First-principles data

antiperovskite Sr3SnO
functional: r2SCAN + spin-orbit coupling
remark: The undoped crystal's own electrons and holes change the coefficient by 10 μV/K or more up to 10¹⁹ per cm³ at 300 K, up to 10¹⁹ at 600 K and up to 10²⁰ at 900 K, and the second set's often at heavier doping and lower temperature too. Those values hang on the gap, and on giving electrons and holes the same relaxation time. r2SCAN usually makes a gap too narrow. HSE06 gives these bands no gap
undoped Seebeck coefficient (300 K): -24 μV/K
undoped Seebeck coefficient (600 K): -2 μV/K
undoped Seebeck coefficient (900 K): 11 μV/K